First-principles data

At the r²SCAN level, La4Ce3YN8 (R-3m) shows a volume of 17.1 Å³/atom.
At the r²SCAN level, ScAuGeO$_{5}$ (#2) shows a formation energy of -1.91 eV/atom.